tetragonal K₂ClF [P4/mmm, #123] was studied in HSE06@PBE, where its calculated Eg equals 6.97 eV. Within LAK, A15 Nb3Pt [Pm-3n] (at 6 GPa) is found to have a calculated Eg of 0.00 eV. Measurements on Nb3Pt (A15, Pm-3n) at ambient pressure find a band gap of 0 eV (a metal, no gap). Within hybrid DFT (HSE06), cubic potassium silver copper fluoride K₂AgCuF₆ [Fm3̄m, #225] is found to have a calculated Eg of 1.95 eV. Within hybrid DFT (HSE06), monoclinic terbium bismuth niobium oxide TbBiNb₂O₈ [C2, #5] (remark: 4f levels left out) is found to have a calculated Eg of 4.05 eV.